First-principles data

1. ordered Hf0.75Ti0.25Pt (Pm): r2SCAN Im ε_inter at ħω = 0.5 eV 53, Im ε_inter at ħω = 0.75 eV 35, Im ε_inter at ħω = 1 eV 25, Im ε_inter at ħω = 1.25 eV 22, Im ε_inter at ħω = 1.5 eV 22, Im ε_inter at ħω = 2 eV 21
2. Fe2HfSnO6 (P1): r2SCAN+U single-crystal elastic constant C45 2.5 GPa, single-crystal elastic constant C46 -1.8 GPa, single-crystal elastic constant C56 -3.7 GPa
3. AgZn3InS5 (P1), Li on Zn's site, site 1a at 0.5 0.34 0.01: r2SCAN with HSE06 band edges (remark: further charges may be stable) acceptor ionization energy (1-/0) 0.26 eV, Ec − ε(1-/0) 2.15 eV
4. NpCe2O6 (P-3m1): r2SCAN+U mean atoms-in-molecules (AIM) basin volume for Ce 14.9 Å3, mean atoms-in-molecules (AIM) basin volume for Np 15.6 Å3, mean atoms-in-molecules (AIM) basin volume for O 12.5 Å3
5. ordered AuInSe1.5S0.5 (C2): r2SCAN+rVV10 Pugh's ratio B/G 2.58, longitudinal sound velocity 2.57 km s⁻¹, speed of sound (transverse waves) 1.30 km s⁻¹, mean sound velocity vm 1.46 km s⁻¹, Debye temperature TD 147 K, minimum lattice thermal conductivity κ_min 0.33 W m-1 K-1
6. Al2Tb3 (P4_2/mnm): r2SCAN formation energy -0.39 eV atom⁻¹
7. AuBiO3 (Pnma): r2SCAN+rVV10 Pugh's ratio B/G 2.21, longitudinal sound velocity 3.21 km s⁻¹, speed of sound (transverse waves) 1.71 km s⁻¹, mean sound velocity vm 1.91 km s⁻¹, Debye temperature TD 233 K, minimum lattice thermal conductivity κ_min 0.62 W m-1 K-1
8. RhNiW (Imm2): r2SCAN tungsten 5d occupation number per atom 4.9, occupied W 5d band centre relative to EF -3.16 eV, nickel 3d occupation number per atom 8.8, occupied Ni 3d band centre relative to EF -1.94 eV, rhodium 4d occupation number per atom 8.2, occupied Rh 4d band centre relative to EF -3.26 eV
9. In0.375Al0.5625Ga0.0625N/In0.375Al0.1875Ga0.4375N heterojunction (substrate: ZnO(0001)): HSE06 + SOC calculated band gap Eg of In0.375Al0.5625Ga0.0625N 2.728 eV, calculated band gap Eg of In0.375Al0.1875Ga0.4375N 2.212 eV
10. PaCs2I4Cl2 (C2/m): r2SCAN+rVV10 atomic volume 41.7 A^3/atom
11. Rh5Pt4Zn (Pmmm): r2SCAN N(EF) 1.48 per eV per atom
12. Zn3Y2Ge (Fmmm), (001) surface plane, outermost layer half a layer of Y, subsurface ZnGe: r2SCAN half the trace of the surface stress tensor (tensile positive) 1.1 N/m